Si<sub>2</sub>C<sub>3</sub> in Imma was studied in HSE06+D3(BJ), where its unit cell volume equals 208.4 Å³ and its number of formula units Z equals 4.
TmTa5B12 in Pmmm was studied in DFT (r2SCAN), where its conventional cell volume equals 169.0 Å³ and its number of formula units Z equals 1.
Within BEEF-vdW, CaLiYIn in F-43m is found to have a unit cell volume (Z = 4) of 438.6 Å³ and a volume per atom of 27.41 Å³.
Within PET-OMat-S (machine-learned potential), Sn<sub>4</sub>SSe<sub>2</sub>Te in Cmmm is found to have a volume of the unit cell of 451.9 Å³ and a number of atoms in the cell of 16.
Within rMS-RPBEl, Mg2Y3Li in P4/mmm is found to have a unit cell volume of 167.1 Å³ and a number of formula units Z of 1.
AcLaTl<sub>2</sub>Te<sub>2</sub>Se<sub>2</sub> in P2/m was studied in DFT-PBEsol, where its unit-cell volume equals 279.6 Å³, its number of atoms in the cell equals 8 and its volume per atom equals 34.95 Å³.
Within PW91, CuPt-ordered GaP<sub>0.5</sub>As<sub>0.5</sub> is found to have a conventional cell volume (hexagonal axes, 12 atoms) of 270.3 Å³.
Within MACE-MPA-0+D3(BJ) (machine-learned potential), Rb3NbTe4 in I-42m is found to have a unit-cell volume of 841.2 Å³ and a number of formula units Z of 2.
Within DFT (r2SCAN), LaAl in P63/mmc is found to have a volume of the conventional unit cell (Z = 4) of 213.0 Å³.
Within DFT (r2SCAN), Mo<sub>5</sub>Sn in P4/nmm is found to have a unit-cell volume (12 atoms) of 207.4 Å³.
Au<sub>3</sub>AgZn<sub>4</sub> in R-3m was studied in HSE03, where its cell volume V (hexagonal axes, Z = 3) equals 383.0 Å³.
Within DFT-PBEsol, CsUAuSe<sub>3</sub> in Cmcm is found to have a unit cell volume of 688.2 Å³, a number of atoms in the cell of 24 and a volume per atom of 28.67 Å³.